r2SCAN predicts that ZnAg$_{2}$K$_{3}$F$_{9}$ (C2/m, no. 12) has a unit cell volume of 453.6 Å³ and a number of formula units Z of 2.

PBEsol predicts that PtMo$_{3}$Ti$_{4}$ (Pmmm, no. 47) has a cell volume V of 121.7 Å³ and a number of atoms in the cell of 8.

MACE-MPA-0 (machine-learned potential) predicts that Ga$_{2}$Rh$_{5}$As (Pbam, no. 55) has a volume of the unit cell of 229.1 Å³, a number of atoms in the cell of 16 and a volume per atom of 14.32 Å³.

PBEsol predicts that NiPtSi$_{2}$ (Pm, no. 6) has a unit-cell volume (16 atoms) of 214.3 Å³ and a volume per atom of 13.40 Å³.

PBEsol gives In$_{2}$Ir$_{2}$Sr (I4/mmm, no. 139) a unit cell volume of 220.5 Å³, a number of formula units Z of 2 and a volume per atom of 22.05 Å³.

r2SCAN predicts that CrPa$_{2}$Si$_{2}$ (C2/m, no. 12) has a conventional cell volume of 1167 Å³, a number of formula units Z of 12 and a volume per atom of 19.45 Å³.

r2SCAN predicts that cubic perovskite LaScO3 (Pm-3m) has a unit-cell volume of 66.73 Å³ and a number of atoms in the cell of 5.

GFN1-xTB (tight binding) gives WNbS$_{4}$ (P-6m2, no. 187) a cell volume V of 100.7 Å³ and a number of atoms in the cell of 6.

r2SCAN+U gives Fe$_{2}$Na$_{2}$F$_{7}$ (Imma, no. 74) a unit cell volume (Z = 4) of 572.4 Å³ and a volume per atom of 13.01 Å³.

SevenNet-0 (machine-learned potential) gives Ge$_{2}$ZrTiO$_{6}$ (Fm-3m, no. 225) a volume of the unit cell of 515.3 Å³ and a number of formula units Z of 4.

PBEsol predicts that NaBa2SbO (P4/mmm) has a unit cell volume (5 atoms) of 138.4 Å³.

r2SCAN predicts that GaMnCo$_{2}$ (P4/mmm, no. 123) has a cell volume of 46.00 Å³, a number of atoms in the cell of 4 and a volume per atom of 11.50 Å³.

PET-MAD-S 1.6 (machine-learned potential) predicts that Ta$_{3}$TiC$_{2}$ (C2/m, no. 12) has a unit cell volume (24 atoms) of 327.3 Å³.

MS-PBEl gives HgMg$_{4}$S$_{5}$ (R-3m, no. 166) a volume of the unit cell (hexagonal axes) of 559.9 Å³, a number of atoms in the cell of 30 and a volume per atom of 18.66 Å³.

PBEsol predicts that TiMoSiC (P63mc) has a cell volume V of 99.79 Å³, a number of formula units Z of 2 and a volume per atom of 12.47 Å³.

HSEsol predicts that Ta5WNb6 (Immm) has a cell volume (24 atoms) of 416.9 Å³ and a volume per atom of 17.37 Å³.

r2SCAN gives α-CTa2 (P-3m1) a cell volume V (Z = 1) of 41.51 Å³.

r2SCAN gives hafnium metal (Hf) (Cm, no. 8) a cell volume (30 atoms) of 679.5 Å³.

r2SCAN gives Lu3Au3Bi4 (I-43d) a volume of the conventional unit cell (40 atoms) of 1003 Å³ and a volume per atom of 25.07 Å³.

r2SCAN predicts that Ca2C2I (P-1) has a unit cell volume of 226.4 Å³ and a number of atoms in the cell of 10.

EAM (force field) predicts that CsCl-type CoTi has a cell volume of 28.36 Å³ and a number of atoms in the cell of 2.

r2SCAN predicts that CaTi2Rh2 (I4/mmm) has a unit cell volume (Z = 2) of 193.0 Å³.

r2SCAN+rVV10 gives NbTeSe$_{4}$ (C2/c, no. 15) a volume of the unit cell (24 atoms) of 604.1 Å³.

PET-OMAD-S (machine-learned potential) gives In$_{3}$P$_{2}$As (P3m1, no. 156) a volume of the unit cell (Z = 1) of 157.9 Å³.

rVV10 gives RhRu$_{5}$Ta$_{2}$ (Amm2, no. 38) a unit-cell volume (16 atoms) of 242.4 Å³.

PBEsol predicts that half-Heusler BiNiSc has a cell volume V of 234.5 Å³ and a number of formula units Z of 4.

r2SCAN gives Hg$_{3}$Cd$_{3}$S$_{5}$Se (P3m1, no. 156) a cell volume V of 316.3 Å³ and a number of atoms in the cell of 12.

LDA+U predicts that SiSn$_{2}$GeO$_{8}$ (Cmm2, no. 35) has a cell volume V of 246.3 Å³, a number of atoms in the cell of 24 and a volume per atom of 10.26 Å³.

r2SCAN+rVV10 gives Rh$_{2}$SrAs$_{2}$ (I4/mmm, no. 139) a unit cell volume (Z = 2) of 195.8 Å³.

PBE gives zinc-blende ZnS a volume of the conventional unit cell (8 atoms) of 161.7 Å³.

r2SCAN+rVV10 gives NbCrYO$_{7}$ (P-1, no. 2) a conventional cell volume of 297.2 Å³ and a number of atoms in the cell of 20.

PET-OMat-S (machine-learned potential) gives tin(IV) oxide (SnO$_{2}$) (P1, no. 1) a cell volume V of 331.4 Å³ and a number of atoms in the cell of 12.